Ag6In (space group C2/m) by r²SCAN → In-site bond length averaged over the 12 nearest neighbours 2.949 Å